{"formula": "Fe4CoIr7 intermetallic", "sg": "Cmmm, #65", "xc": "HSEsol", "remark": "not the ground state", "magnetic moment [μB/formula unit]": 16.56}
{"formula": "Sr2La2Sb3 (strontium lanthanum antimonide)", "sg": "I2_13, #199", "xc": "r2SCAN meta-GGA", "net magnetic moment per f.u. [Bohr magnetons]": 0.98}
{"formula": "RbK2ScV2O8", "sg": "P-3m1, #164", "xc": "r2SCAN+rVV10", "net magnetic moment [μB/formula unit]": 0.00}
{"formula": "BNO4", "sg": "P2_1, #4", "xc": "r2SCAN+rVV10", "net magnetic moment [μB per formula unit]": 0.00}
{"formula": "CuIn2Al3O8 (copper indium aluminum oxide)", "sg": "Cm, #8", "xc": "r2SCAN meta-GGA", "net moment [μB/formula unit]": 0.08}
{"formula": "A15 Nb3Sn", "xc": "HSE06 hybrid DFT", "total spin moment [μB/formula unit]": 1.0}
{"formula": "CsAuF6", "sg": "P3m1", "xc": "r2SCAN meta-GGA", "total magnetic moment [μB per formula unit]": 0.00}
{"formula": "PdPtP4 (palladium platinum phosphide)", "sg": "P2_1/c, #14", "xc": "r2SCAN meta-GGA", "magnetic moment [μB per formula unit]": 0.00}
{"formula": "WRe2S5Te", "sg": "P3m1, #156", "xc": "rVV10", "remark": "doubtful", "net magnetic moment per f.u. [Bohr magnetons]": 0.40}
{"formula": "LaOs2 intermetallic", "sg": "P6_3/mmc, #194", "xc": "PBE0", "total magnetic moment [μB per formula unit]": 0.00}
{"formula": "CsCoS2 (cesium cobalt sulfide)", "sg": "Immm, #71", "xc": "r2SCAN meta-GGA", "remark": "other calculations of this phase find no net moment", "net moment [μB/formula unit]": 3.71}
{"formula": "Fe3AlGe (iron aluminum germanide)", "sg": "Pm-3m, #221", "xc": "DFT (PBE)", "remark": "another spin order may be lower", "net moment per formula unit [μB]": 5.86}
{"formula": "Tb2Rh3Ga5 intermetallic", "sg": "Ibam, #72", "xc": "r2SCAN meta-GGA", "remark": "4f moments left out", "net magnetic moment [μB per formula unit]": 0.00}
{"formula": "CrHfCN", "sg": "Imma, #74", "xc": "HSE06 hybrid DFT", "remark": "another spin order may be lower", "magnetic moment per formula unit [μB]": 2.82}
{"formula": "Tb2C2Te", "sg": "C2/c, #15", "xc": "HSE06 hybrid DFT", "remark": "4f moments left out", "magnetic moment [μB per formula unit]": 0.00}
{"formula": "ThTe2BrCl", "sg": "P-1, #2", "xc": "r2SCAN+D4", "total spin moment per formula unit [μB]": 0.00}
{"formula": "Tb2O3", "sg": "P-3m1", "xc": "PBEsol+SOC", "remark": "other calculations of this phase find no net moment", "net magnetic moment [μB/formula unit]": 11.87}
{"formula": "YScFe4 intermetallic", "sg": "F-43m, #216", "xc": "DFT (PBEsol)", "net moment per formula unit [μB]": 5.35}
{"formula": "Li2CaRuCl8 (lithium calcium ruthenium chloride)", "sg": "P-1, #2", "xc": "r2SCAN+rVV10", "magnetic moment [μB per formula unit]": 0.00}
{"formula": "K2CuP (potassium copper phosphide)", "sg": "Cmcm, #63", "xc": "r2SCANh", "magnetic moment per formula unit [μB]": 0.00}
{"formula": "RbAuI4 (rubidium gold iodide)", "sg": "P2_1/c, #14", "xc": "HSE06 hybrid DFT", "net magnetic moment per f.u. [Bohr magnetons]": 0.00}
{"formula": "hexagonal FeGe", "xc": "r2SCAN meta-GGA", "remark": "other calculations of this phase find no net moment", "total spin moment [μB per formula unit]": 2.29}
{"formula": "Ni15Zn4Ga", "sg": "P4/mmm", "xc": "r2SCAN meta-GGA", "magnetic moment per formula unit [μB]": 6.82}
{"formula": "RhSeCl", "sg": "P3m1, #156", "xc": "vdW-DF3-opt2", "magnetic moment [μB/formula unit]": 0.00}